First-principles data

When Sc<sub>2</sub>SbAs (R-3m) is calculated with r2SCAN-L, the volume is 22.8 Å³ per atom.
We ran PET-MAD-S 1.6 (machine-learned potential) on BaTa<sub>2</sub>As<sub>2</sub>O<sub>11</sub> (R-3m) (under biaxial strain of +2.4% in the (11-20) plane) and found that its volume is 16.1 Å³ per atom.
We ran PBEsol on ScC2 (P6/mmm) and found that its volume is 8.2 Å³ per atom.
When BaV<sub>8</sub>O<sub>21</sub> (P-1) is calculated with r2SCAN, the volume is 13.3 Å³ per atom.